First-principles data

Within r²SCAN's bands fitted to HSE06's (with spin-orbit coupling), KInSb3P [Pnma] (temperature: 300, bands: hse06, carriers: electrons, doping: 19) is found to have a HSE06 band gap of the underlying bands, including spin–orbit coupling of 0.90 eV.
hexagonal Sr$_{3}$GaN$_{3}$ [P6$_{3}$/m, no. 176] (temperature: 900, bands: hse06, carriers: holes, doping: 19) was studied in r²SCAN's bands fitted to HSE06's (with spin-orbit coupling), where its HSE06 band gap of the underlying bands, including spin–orbit coupling equals 1.45 eV.
Cu7AgP16 [P1] (temperature: 600, bands: hse06, carriers: holes, doping: 19) was studied in r²SCAN's bands fitted to HSE06's (with spin-orbit coupling), where its HSE06 band gap of the underlying bands, including spin–orbit coupling equals 1.49 eV.
Ag2ZnSnTe4 [I-4] (temperature: 600, bands: hse06, carriers: holes, doping: 19) was studied in r²SCAN's bands fitted to HSE06's (with spin-orbit coupling), where its HSE06 band gap of the underlying bands, including spin–orbit coupling equals 0.71 eV.
Within r²SCAN's bands fitted to HSE06's (with spin-orbit coupling), tetragonal Ag$_{2}$GaBS$_{4}$ [I$\bar{4}$, no. 82] is found to have a HSE06 band gap of the underlying bands, including spin–orbit coupling of 2.77 eV.